Zr3Mn2Au (P4/mmm) | r2SCAN+SOC | magnetic hardness parameter κ: 1.58 | theoretical maximum energy product: 46 kJ/m³ | spin magnetisation: 0.48 T